Computed values

Compound & Symmetry & System & Theory & Remark & Result \\
\hline
sodium uranium vanadium oxide (NaUVO5) & C2/c & - & r2SCAN+U & - & conduction-band effective mass at 12° from [101] 3.5 m0; electron effective mass along [010] 5.8 m0; conduction-band effective mass at 5° from [10−1] 11 m0 \\
YTh2B6C3 & P6/mmm & - & r²SCAN & - & real part of the dielectric function at 633 nm 2.5; optical dielectric constant (imaginary part, 633 nm) 13 \\
Ca2Mg2AsTe2Cl & Imm2 & - & HSE03 & - & calculated band gap Eg 1.86 eV \\
YGaS3 & Ama2 & self-trapped electron & r2SCAN+rVV10 & no self-trapped carrier was found & EST 0.00 eV \\
FeGe2O7Sr2 & P2_12_12 & - & r2SCAN+U shifted to the HSE06 gap & - & calculated energy difference ΔE (absorption onset minus band gap) 1.85 eV; E_onset (direct absorption, α = 10/μm) 5.69 eV; absorption coefficient at 589 nm from direct transitions 0.016 per μm; η_max of an ideal 0.5 μm thick solar cell (direct transitions only) 2.6 % \\
intermetallic HfNb8 & C2/m & - & r²SCAN & - & small-sphere absorption in water over the 400–700 nm range 14 μm²/μm³; small-sphere absorption in water over the 700–1350 nm range 3.7 μm²/μm³ \\
Sr4Au3Ge & Pmm2 & - & r²SCAN & - & electronic DOS at the Fermi energy 0.71 per eV per atom \\
ordered Sr0.75Ca0.25S & P4/mmm & - & r2SCAN+rVV10 & - & shear modulus G 37.5 GPa; Young's modulus 92.1 GPa; Poisson's ratio 0.23; density 3.42 g/cm^3; bulk modulus B 56.1 GPa; A^U 0.52 \\